Formula  Space group  Case  Functional  Result
Ag2Nb2(P2O7)3  P63/m  -  DFT (r2SCAN)  field gradient Vzz (Nb) 1.05 ×10²¹ V/m²; field gradient's asymmetry (Nb) 0.00; quadrupole coupling size (Nb) 8.13 MHz; highest NQR line (Nb) 1.36 MHz; field gradient Vzz (P) -5.35 ×10²¹ V/m²; field gradient's asymmetry (P) 0.63
(H3O)2KAlF6  No. 205  at T = 300 K  DFT (r2SCAN)  cubic forces at classical thermal displacements percent of harmonic 23; tunnelling percent of conductivity 40